Computed values

compound & space group & functional & V/N [Å^3/atom] \\
\hline
C8H2I3NO4Pb & P31 & r2SCAN+rVV10 & 16 \\
AuCa3Sr & Pm-3m & DFT-r2SCAN & 40 \\
ZnTa8 & I4/mmm & DFT-r2SCAN & 18 \\
Sc6Te2S & C2/m & PET-OMat-S (machine-learned potential) & 22 \\